Compound & Symmetry & Case & Theory & Remark & Result \\
\hline
C$_{17}$H$_{17}$ClN$_2$O$_3$ & P$\bar{1}$ & chlorine vacancy ($\mathrm{V_{Cl}}$), in equilibrium with the phases into which the crystal would decompose & r2SCAN+rVV10 with HSE06 band edges & Its formation energy is below zero at every Fermi level, so either the crystal takes up this defect in bulk, or a competing phase that would limit it isn't listed & E$_{form}$ (E$_F$ at midgap) -0.62 eV \\
Sn$_3$InO & Pm$\bar{3}$m & - & GGA-PBEsol & - & lowest Γ-point phonon frequency excluding acoustic modes (imaginary reported as negative) -163.9 1/cm \\
Tl2SrNpS4 & P2/m & - & r2SCAN+rVV10 & - & d$_{NN}$(Np–S) 2.66 Å; d$_{NN}$(Sr–S) 2.94 Å; d$_{NN}$(Tl–S) 3.14 Å \\
Pu$_3$I$_7$Br & P3m1 & - & r2SCAN+rVV10 & - & d$_{NN}$(Pu–Br) 2.99 Å; d$_{NN}$(Pu–I) 3.11 Å \\
Li$_4$IrO$_4$ (110) & I4/m & 10.1 Å film & r2SCAN+D3(BJ)-ATM & not the ground state & highest spin magnetic moment among all atomic sites 1.438 μB \\
trinickel boride & Pnma & - & r²SCAN & - & cohesive energy 5.28 eV atom⁻¹ \\
K$_2$GeS$_6$O$_{21}$ & P$\bar{3}$ & - & HSE & - & calculated smallest direct gap 6.30 eV; calculated electronic band gap E$_g$ with SOC included 6.22 eV \\
Ba$_7$Bi(BO$_3$)$_6$ & R$\bar{3}$ & - & HSE & - & calculated bandgap energy 0.99 eV \\